Simulation summary

crystal	space group	theory	result
BrF2KPd	Cmcm	r2SCAN	sunlight absorbed by an opaque piece 48 %; width of hyperbolic range 2.38 eV; mean interband ε2 from 800 to 2500 nm 6.0
AgSSeTeTlZr	P21/m	r²SCAN+rVV10	sunlight absorbed by an opaque piece 64 %; daylight through a 10 nm film 32 %; width of hyperbolic range 0.00 eV; mean interband ε2 from 800 to 2500 nm 1.3
Ag2BaCa2Sn2	R-3m	r2SCAN	sunlight absorbed by an opaque piece 56 %; daylight through a 10 nm film 24 %; width of hyperbolic range 0.00 eV; mean interband ε2 from 800 to 2500 nm 5.6
Ag3Sc3TiTe8	R-3m	r²SCAN+rVV10	sunlight absorbed by an opaque piece 63 %; daylight through a 10 nm film 43 %; width of hyperbolic range 0.00 eV; mean interband ε2 from 800 to 2500 nm 7.3
Ba3Cl2Ge	Immm	r²SCAN+rVV10	sunlight absorbed by an opaque piece 73 %; daylight through a 10 nm film 59 %; width of hyperbolic range 0.00 eV; mean interband ε2 from 800 to 2500 nm 6.5